Computed values

| compound | symmetry | case | theory | result |
|---|---|---|---|---|
| LaEuZr2O7 | Imma | 151Eu Mössbauer spectrum | DFT (r2SCAN) | Eu Mössbauer isomer shift with respect to EuF3 -0.3 mm/s |
| EuAl2Si2 | P-3m1 | 151Eu Mössbauer spectrum | DFT (r2SCAN) | Eu Mössbauer isomer shift with respect to EuF3 -8.8 mm/s; nuclear quadrupole coupling constant of europium 0.56 mm/s; zz component of the Eu electric-field-gradient tensor in its principal axis system 0.44 ×10²¹ V/m²; electric field gradient asymmetry η at the europium nucleus 0.00 |